Simulation summary

compound	symmetry	system	theory	remark	result
CrAl	Pnma, #62	neutral missing Cr atom (VCr) (next to 10 Al and 4 Cr), cell size N$_{atoms}$ = 32	PBEsol	doubtful	mean outward shift of the defect site's first shell of neighbours -0.017 Å; largest shift of a host atom 0.335 Å
La$_4$Tc$_3$O$_{10}$(OH)$_4$	C2, #5	-	r2SCAN+rVV10	-	net moment per magnetic atom with spins free to turn 0.00 μB